compound, space group, case, theory, remark, result
diamond-cubic Ge, Fd-3m, Ga on Ge's site next to interstitial H, HSE06, shallow levels aren't counted, only stable charge 0 e
AgCrTiS4, Cm, -, r2SCAN and PBEsol+U, -, elastic constant (C44) 40.8 GPa; elastic constant (C55) 28.9 GPa; elastic constant (C66) 8.4 GPa; elastic constant (C15) 2.5 GPa; elastic constant (C25) 1.1 GPa; elastic constant (C35) -18.1 GPa
Ba2P2O7, Amm2, -, r2SCAN, -, formation energy -2.98 eV per atom
MgMoN2, P63/mmc, -, PBEsol, -, lowest optical phonon at the zone centre (negative if imaginary) 122.5 cm⁻¹; mean lattice thermal conductivity at 300 K 54.43 W/(m K); lattice thermal conductivity across the c axis at 300 K 67.24 W/(m K); lattice thermal conductivity along the c axis at 300 K 28.81 W/(m K); mean lattice thermal conductivity at 300 K with a single isotope of each element 66.62 W/(m K)
La2Rh3As, R-3m, -, r2SCAN, -, bulk modulus 132 GPa
Zr10GaSb6, P-31m, -, r2SCAN, -, field gradient Vzz (Ga) -3.44 ×10²¹ V/m²; field gradient's asymmetry (Ga) 0.00; quadrupole coupling size (Ga) 14.2 MHz; highest NQR line (Ga) 7.10 MHz; field gradient Vzz (Sb) 7.84 ×10²¹ V/m²; field gradient's asymmetry (Sb) 0.78
Zn4BeS5, I-4m2, "(1 0 0) face, Zn4BeS5 termination above Zn4BeS5, from the bulk band edges", HSE06, -, surface ionization energy 6.76 eV
InGa3Se4, P63mc, -, r2SCAN, -, r2SCAN gap without the coupling 1.18 eV